| compound | symmetry | method | result | measured |
|---|---|---|---|---|
| tetragonal PbO | - | r²SCAN+rVV10 | energy above hull 0.0 meV/atom; cohesive energy 4.25 eV/atom; density 9.34 g/cm³; formation energy with spin-orbit coupling -1.156 eV/atom | cohesive energy 3.4214 eV per atom (red, 0 K), density 9.3 g/cm³ (litharge (tetragonal)), formation enthalpy -217.3 kJ/mol (litharge, 298 K) |
| SrMnNpO5 | P-1 | r²SCAN+U | theoretical least direct gap 1.27 eV; theoretical band gap with spin-orbit coupling 1.03 eV | - |